Task: estimate the r2SCAN result for Ga2TaSbO8 in Cmmm.
Answer: conventional cell volume (24 atoms) 259.7 Å³ and volume per atom 10.82 Å³